## scandium aluminate perovskite (space group No. 62)
vdW-DF2 results
unit-cell volume (Z = 4): 197.8 Å³

## Cd$_6$S$_5$Se (space group No. 25)
Stillinger-Weber (force field) results
unit-cell volume (Z = 1): 303.5 Å³
volume per atom: 25.29 Å³

## PdB (space group No. 62)
CHGNet 0.3.0 (machine-learned potential) results
unit-cell volume (Z = 4): 85.98 Å³
volume per atom: 10.75 Å³

## Zn$_2$CaO$_3$ (space group No. 119)
AM05 results
unit-cell volume: 161.0 Å³
number of formula units Z: 2
volume per atom: 13.42 Å³

## La$_4$Se$_3$S$_2$O$_2$ (space group No. 38)
GGA-PBE results
unit-cell volume (Z = 2): 569.7 Å³

## Al$_4$NaAs$_3$Te$_2$ (space group No. 38)
HSEsol results
unit-cell volume: 510.8 Å³
number of formula units Z: 2

## YAlTeO6 (space group P-31c)
r²SCAN results
unit-cell volume (Z = 2): 213.5 Å³

## TiTaHf$_2$N$_4$ (space group No. 65)
PET-OMat-S (machine-learned potential) results
unit-cell volume: 175.6 Å³
number of atoms in the cell: 16

## Ni$_3$Pd$_2$ (space group No. 12)
EAM (force field) results
unit-cell volume: 127.2 Å³
number of atoms in the cell: 10

## Cd3As2 (space group I41/acd)
rev-vdW-DF2 results
unit-cell volume (Z = 32): 4181 Å³

## Rb2Hg2TeSe (space group C2/m)
optPBE-vdW results
unit-cell volume: 1050 Å³
number of formula units Z: 4

## Hf$_2$Ge$_3$O$_{10}$ (space group No. 12)
MACE-MPA-0 (machine-learned potential) results
unit-cell volume (30 atoms): 331.7 Å³

## MgGeN2 (space group R-3m)
GGA-PBEsol results
unit-cell volume (hexagonal axes, Z = 3): 113.5 Å³

## Ti$_2$Zr$_2$C$_3$As (space group No. 194)
r²SCAN results
unit-cell volume (Z = 2): 211.7 Å³
volume per atom: 13.23 Å³

## Zn5SeTe4 (space group R3m)
PET-OMat-S (machine-learned potential) results
unit-cell volume (hexagonal axes, 30 atoms): 850.9 Å³
volume per atom: 28.36 Å³

## Ag$_3$GeBr$_2$F$_6$ (space group No. 12)
r²SCAN results
unit-cell volume (Z = 2): 402.7 Å³
volume per atom: 16.78 Å³

## Ag2PdO2 (space group Immm)
r2SCAN+rVV10 results
unit-cell volume: 133.5 Å³
number of atoms in the cell: 10

## Ru$_5$Ta (space group No. 65)
r²SCAN results
unit-cell volume (Z = 2): 171.1 Å³

## AlScIn$_2$O$_6$ (space group No. 123)
GGA-PBE results
unit-cell volume: 118.8 Å³
number of atoms in the cell: 10
volume per atom: 11.88 Å³

## V$_2$NbAs (space group No. 63)
PET-MAD-S 1.6 (machine-learned potential) results
unit-cell volume: 239.4 Å³
number of formula units Z: 4

## orthorhombic iron disulphide
PET-OMAD-S (machine-learned potential) results
unit-cell volume (Z = 2): 77.98 Å³

## stannite Cu2MnSnS4 (space group I-42m)
GGA-PBEsol results
unit-cell volume: 315.1 Å³
number of formula units Z: 2
volume per atom: 19.70 Å³

## WAgOF$_5$ (space group No. 15)
r²SCAN results
unit-cell volume (Z = 4): 481.3 Å³

## CuSc2O3(TeO3) (space group Pca21)
r2SCAN+rVV10 results
unit-cell volume (40 atoms): 470.4 Å³